DFT results

With HSE06 with spin–orbit coupling, we obtain for conduction electrons in SrYCuTeS2 (Cmcm) a maximum power factor divided by relaxation time at 300 K of 4.6 ×10¹⁰ W/(m K² s), a maximum power factor divided by relaxation time at 600 K of 12 ×10¹⁰ W/(m K² s) and a maximum power factor divided by relaxation time at 900 K of 22 ×10¹⁰ W/(m K² s).

Calculations on conduction electrons in mullite-type Bi2Al4O9 with r²SCAN with spin–orbit coupling yield a maximum power factor divided by relaxation time at 300 K of 3.7 ×10¹⁰ W/(m K² s), a maximum power factor divided by relaxation time at 600 K of 11 ×10¹⁰ W/(m K² s) and a maximum power factor divided by relaxation time at 900 K of 20 ×10¹⁰ W/(m K² s).

With HSE06 with spin–orbit coupling, we obtain for conduction electrons in hexagonal WO3 (P6/mmm) a maximum power factor divided by relaxation time at 300 K of 18 ×10¹⁰ W/(m K² s), a maximum power factor divided by relaxation time at 600 K of 40 ×10¹⁰ W/(m K² s) and a maximum power factor divided by relaxation time at 900 K of 59 ×10¹⁰ W/(m K² s).

With HSE06 with spin–orbit coupling, we obtain for electrons in Sr2LaNbO6 (P21/c) a maximum power factor divided by relaxation time at 300 K of 16 ×10¹⁰ W/(m K² s), a maximum power factor divided by relaxation time at 600 K of 39 ×10¹⁰ W/(m K² s) and a maximum power factor divided by relaxation time at 900 K of 55 ×10¹⁰ W/(m K² s).

Calculations on holes in Hf3TiO8 (P-1) with HSE06 with spin–orbit coupling yield a maximum power factor divided by relaxation time at 300 K of 14 ×10¹⁰ W/(m K² s), a maximum power factor divided by relaxation time at 600 K of 26 ×10¹⁰ W/(m K² s) and a maximum power factor divided by relaxation time at 900 K of 33 ×10¹⁰ W/(m K² s).

Calculations on holes in the valence band of BaSrTi2O6 (I4mm) with r²SCAN with spin–orbit coupling yield a maximum power factor divided by relaxation time at 300 K of 13 ×10¹⁰ W/(m K² s), a maximum power factor divided by relaxation time at 600 K of 39 ×10¹⁰ W/(m K² s) and a maximum power factor divided by relaxation time at 900 K of 65 ×10¹⁰ W/(m K² s).

Calculations on electrons in Ba2SnSbAs (P21/m) with HSE06 with spin–orbit coupling yield a maximum power factor divided by relaxation time at 600 K with a Seebeck coefficient magnitude of at least 100 μV/K of 8.6 ×10¹⁰ W/(m K² s) and a maximum power factor divided by relaxation time at 900 K with a Seebeck coefficient magnitude of at least 100 μV/K of 18 ×10¹⁰ W/(m K² s).

Calculations on holes in AgCuS (Cmcm) with HSE06 with spin–orbit coupling yield a maximum power factor divided by relaxation time at 300 K with a Seebeck coefficient magnitude of at least 100 μV/K of 4.4 ×10¹⁰ W/(m K² s) and a maximum power factor divided by relaxation time at 600 K with a Seebeck coefficient magnitude of at least 100 μV/K of 24 ×10¹⁰ W/(m K² s).

Calculations on electrons in AuP (Imma) with r²SCAN with spin–orbit coupling (remark: The undoped crystal's own electrons and holes change the coefficient by 10 μV/K or more up to 10¹⁸ per cm³ at 900 K, and the second set's often at heavier doping and lower temperature too. Those values hang on the gap, and on giving electrons and holes the same relaxation time. r2SCAN usually makes a gap too narrow. HSE06 gives these bands a gap of 1.19 eV) yield a maximum power factor divided by relaxation time at 300 K of 5.2 ×10¹⁰ W/(m K² s), a maximum power factor divided by relaxation time at 600 K of 22 ×10¹⁰ W/(m K² s) and a maximum power factor divided by relaxation time at 900 K of 50 ×10¹⁰ W/(m K² s).

With HSE06 with spin–orbit coupling, we obtain for electrons in TeF4 (P212121) a maximum power factor divided by relaxation time at 300 K of 13 ×10¹⁰ W/(m K² s), a maximum power factor divided by relaxation time at 600 K of 26 ×10¹⁰ W/(m K² s) and a maximum power factor divided by relaxation time at 900 K of 30 ×10¹⁰ W/(m K² s).

With HSE06 with spin–orbit coupling, we obtain for conduction electrons in Cu3VO4 (I-42m) a maximum power factor divided by relaxation time at 300 K with a Seebeck coefficient magnitude of at least 100 μV/K of 3.4 ×10¹⁰ W/(m K² s).

With HSE06 with spin–orbit coupling, we obtain for conduction electrons in La3BiO6 (R-3) (remark: The electrons are so heavy that they may hop rather than move in bands, which the calculation assumes) a maximum power factor divided by relaxation time at 300 K of 2.7 ×10¹⁰ W/(m K² s), a maximum power factor divided by relaxation time at 600 K of 1.6 ×10¹⁰ W/(m K² s) and a maximum power factor divided by relaxation time at 900 K of 1.2 ×10¹⁰ W/(m K² s).